DFT results

Ca2RhPt3Sn4 in P-4m2 was studied in r2SCAN (remark: metallic, and in good metals electrons carry most of the heat), where its bulk-to-shear modulus ratio equals 4.49, its speed of sound (longitudinal) equals 3.70 km/s, its shear wave velocity equals 1.53 km/s, its Debye sound velocity vD equals 1.74 km/s, its Debye temperature TD equals 185 K and its minimal lattice thermal conductivity (k_min) equals 0.48 W/m·K. Ni3TiSe2S2 in Cmm2 was studied in r2SCAN, where its bulk-to-shear modulus ratio equals 1.68, its speed of sound (longitudinal) equals 3.80 km/s, its shear wave velocity equals 2.19 km/s, its Debye sound velocity vD equals 2.43 km/s, its Debye temperature TD equals 268 K and its minimal lattice thermal conductivity (k_min) equals 0.63 W/m·K. Fe4Co4Ni5 in I4/m was studied in r2SCAN (remark: metallic, and in good metals electrons carry most of the heat), where its bulk-to-shear modulus ratio equals 2.41, its speed of sound (longitudinal) equals 6.00 km/s, its shear wave velocity equals 3.10 km/s, its Debye sound velocity vD equals 3.47 km/s, its Debye temperature TD equals 464 K and its minimal lattice thermal conductivity (k_min) equals 1.4 W/m·K. Within r2SCAN, FeCo3Ni8 in P-31m (remark: metallic, and in good metals electrons carry most of the heat) is found to have a bulk-to-shear modulus ratio of 2.25, a speed of sound (longitudinal) of 6.18 km/s, a shear wave velocity of 3.26 km/s, a Debye sound velocity vD of 3.65 km/s, a Debye temperature TD of 493 K and a minimal lattice thermal conductivity (k_min) of 1.5 W/m·K. Nd2Re3Si5 in P4/mnc was studied in r2SCAN (remark: metallic, and in good metals electrons carry most of the heat), where its bulk-to-shear modulus ratio equals 1.80, its speed of sound (longitudinal) equals 5.48 km/s, its shear wave velocity equals 3.10 km/s, its Debye sound velocity vD equals 3.44 km/s, its Debye temperature TD equals 397 K and its minimal lattice thermal conductivity (k_min) equals 0.97 W/m·K. Ca3Ga4Al7 in C2/m was studied in r2SCAN (remark: metallic, and in good metals electrons carry most of the heat), where its bulk-to-shear modulus ratio equals 1.54, its speed of sound (longitudinal) equals 5.79 km/s, its shear wave velocity equals 3.42 km/s, its Debye sound velocity vD equals 3.78 km/s, its Debye temperature TD equals 419 K and its minimal lattice thermal conductivity (k_min) equals 0.97 W/m·K. Within r2SCAN, Zr6ZnO in P-1 (remark: metallic, and in good metals electrons carry most of the heat) is found to have a bulk-to-shear modulus ratio of 2.15, a speed of sound (longitudinal) of 5.21 km/s, a shear wave velocity of 2.79 km/s, a Debye sound velocity vD of 3.12 km/s, a Debye temperature TD of 344 K and a minimal lattice thermal conductivity (k_min) of 0.83 W/m·K. Within r2SCAN+U, RhTiF6 in P-1 is found to have a bulk-to-shear modulus ratio of 1.15, a speed of sound (longitudinal) of 3.59 km/s, a shear wave velocity of 2.28 km/s, a Debye sound velocity vD of 2.51 km/s, a Debye temperature TD of 316 K and a minimal lattice thermal conductivity (k_min) of 0.81 W/m·K. Pd5Ge in C2/m was studied in r2SCAN (remark: metallic, and in good metals electrons carry most of the heat), where its bulk-to-shear modulus ratio equals 3.66, its speed of sound (longitudinal) equals 4.56 km/s, its shear wave velocity equals 2.04 km/s, its Debye sound velocity vD equals 2.30 km/s, its Debye temperature TD equals 278 K and its minimal lattice thermal conductivity (k_min) equals 0.79 W/m·K. Ta2Nb3In in P4/mmm was studied in r2SCAN (remark: metallic, and in good metals electrons carry most of the heat), where its bulk-to-shear modulus ratio equals 3.03, its speed of sound (longitudinal) equals 4.63 km/s, its shear wave velocity equals 2.21 km/s, its Debye sound velocity vD equals 2.49 km/s, its Debye temperature TD equals 280 K and its minimal lattice thermal conductivity (k_min) equals 0.72 W/m·K. La2YRhAl3Si2 in Amm2 was studied in r2SCAN (remark: metallic, and in good metals electrons carry most of the heat), where its bulk-to-shear modulus ratio equals 1.65, its speed of sound (longitudinal) equals 5.41 km/s, its shear wave velocity equals 3.13 km/s, its Debye sound velocity vD equals 3.47 km/s, its Debye temperature TD equals 373 K and its minimal lattice thermal conductivity (k_min) equals 0.85 W/m·K. La2Fe5B4 in Fmmm was studied in r2SCAN (remark: metallic, and in good metals electrons carry most of the heat), where its bulk-to-shear modulus ratio equals 1.76, its speed of sound (longitudinal) equals 5.93 km/s, its shear wave velocity equals 3.37 km/s, its Debye sound velocity vD equals 3.75 km/s, its Debye temperature TD equals 476 K and its minimal lattice thermal conductivity (k_min) equals 1.3 W/m·K.